Calculated properties

With r²SCAN+rVV10, we obtain for monoclinic Tl$_2$CeNpSe$_4$ in P2/m an E above hull of 0.0 meV atom⁻¹, an energy of cohesion of 4.57 eV/atom and a density of 7.49 g/cm^3.